Simulation summary

* SrCa2Pd9 in R-3m: r2SCAN volume 18.6 Å³/atom
* chalcopyrite ZnGeSb2 in I-42d, +1.5% biaxial strain in the (001) plane: PET-OMAD-S (machine-learned potential) volume 28.5 Å³/atom
* Ba12Ag2Au5 in C2/m: r2SCAN volume 45.6 Å³/atom
* ZnTa2N4 in Fd-3m: r2SCAN+D3(BJ)-ATM volume 11.8 Å³/atom